Calculated properties

Compound; Symmetry; Theory; Result
inverse spinel Mg2SnO4; Imma; r2SCAN meta-GGA; "mean Mg Bader volume 5.0 Å3; mean Sn Bader volume 9.8 Å3; mean O Bader volume 15.2 Å3"
YMg2GeN; P4/mmm, tetragonal; r2SCAN meta-GGA; "mean Y Bader volume 14.7 Å3; mean Mg Bader volume 6.1 Å3; mean Ge Bader volume 39.8 Å3; mean N Bader volume 18.9 Å3"
BaAuAl2; R3m; r2SCAN meta-GGA; "mean Ba Bader volume 31.5 Å3; mean Au Bader volume 38.9 Å3; mean Al Bader volume 18.1 Å3"
Ba4As; Fdd2; r2SCAN+rVV10; "mean Ba Bader volume 55.3 Å3; mean As Bader volume 50.9 Å3"
C16H15N3OS; P-1, triclinic; r2SCAN+rVV10; "mean C Bader volume 10.1 Å3; mean H Bader volume 6.4 Å3; mean O Bader volume 13.3 Å3; mean N Bader volume 12.8 Å3; mean S Bader volume 31.4 Å3"
Ba4AuIn2; I4/mmm; r2SCAN meta-GGA; "mean Ba Bader volume 34.5 Å3; mean Au Bader volume 49.8 Å3; mean In Bader volume 47.3 Å3"
ScZr2C2; Immm, orthorhombic; r2SCAN meta-GGA; "mean Sc Bader volume 11.4 Å3; mean Zr Bader volume 17.3 Å3; mean C Bader volume 16.3 Å3"
MnSb4O6Cl2; P2_12_12_1, orthorhombic; r2SCAN+U; "mean Mn Bader volume 11.3 Å3; mean Sb Bader volume 20.6 Å3; mean O Bader volume 15.0 Å3; mean Cl Bader volume 29.0 Å3"
Sc6Ru5Pt; Immm, orthorhombic; r2SCAN meta-GGA; "mean Sc Bader volume 10.0 Å3; mean Ru Bader volume 22.5 Å3; mean Pt Bader volume 24.9 Å3"
HfNb3(PO4)6; R3, rhombohedral; r2SCAN meta-GGA; "mean Hf Bader volume 9.8 Å3; mean Nb Bader volume 9.3 Å3; mean P Bader volume 2.8 Å3; mean O Bader volume 16.6 Å3"
Sc6Rh7Ga16; Fm-3m, cubic; r2SCAN meta-GGA; "mean Sc Bader volume 12.2 Å3; mean Rh Bader volume 19.8 Å3; mean Ga Bader volume 16.0 Å3"
Sr3Sb; Pnma, orthorhombic; r2SCAN+rVV10; "mean Sr Bader volume 36.6 Å3; mean Sb Bader volume 61.4 Å3"
Rb2CaGeBr6; Fm-3m, cubic; r2SCAN+rVV10; "mean Rb Bader volume 32.8 Å3; mean Ca Bader volume 13.1 Å3; mean Ge Bader volume 16.4 Å3; mean Br Bader volume 41.4 Å3"
Nb2V2C3; C2/m; r2SCAN meta-GGA; "mean Nb Bader volume 12.9 Å3; mean V Bader volume 10.0 Å3; mean C Bader volume 11.3 Å3"
CaY3Si8; P-4m2, tetragonal; r2SCAN meta-GGA; "mean Ca Bader volume 13.5 Å3; mean Y Bader volume 16.2 Å3; mean Si Bader volume 21.7 Å3"
Zr2VPdN; P4/mmm, tetragonal; r2SCAN meta-GGA; "mean Zr Bader volume 14.0 Å3; mean V Bader volume 12.8 Å3; mean Pd Bader volume 26.4 Å3; mean N Bader volume 11.3 Å3"
CuIrF6; P-1; r2SCAN+U; "mean Cu Bader volume 8.8 Å3; mean Ir Bader volume 12.0 Å3; mean F Bader volume 12.9 Å3"
Y6CoRh5; Cmmm, orthorhombic; r2SCAN meta-GGA; "mean Y Bader volume 14.7 Å3; mean Co Bader volume 21.4 Å3; mean Rh Bader volume 25.8 Å3"
Tl6VBr8; Fm-3m, cubic; r2SCAN+U+rVV10; "mean Tl Bader volume 32.9 Å3; mean V Bader volume 12.9 Å3; mean Br Bader volume 37.1 Å3"
Ta2NbAu; P4/mmm, tetragonal; r2SCAN meta-GGA; "mean Ta Bader volume 16.5 Å3; mean Nb Bader volume 16.1 Å3; mean Au Bader volume 21.8 Å3"
Sr2Pt7AlP3; I-4m2; r2SCAN meta-GGA; "mean Sr Bader volume 15.8 Å3; mean Pt Bader volume 20.3 Å3; mean Al Bader volume 5.9 Å3; mean P Bader volume 15.3 Å3"
FeVSe4; Cm, monoclinic; r2SCAN+rVV10; "mean Fe Bader volume 10.2 Å3; mean V Bader volume 9.3 Å3; mean Se Bader volume 24.5 Å3"
Ba4CrSn3O12; Im-3m; r2SCAN+U; "mean Ba Bader volume 21.1 Å3; mean Cr Bader volume 7.2 Å3; mean Sn Bader volume 9.5 Å3; mean O Bader volume 12.7 Å3"
TiP2S6; Fdd2, orthorhombic; r2SCAN+rVV10; "mean Ti Bader volume 9.0 Å3; mean P Bader volume 10.7 Å3; mean S Bader volume 31.8 Å3"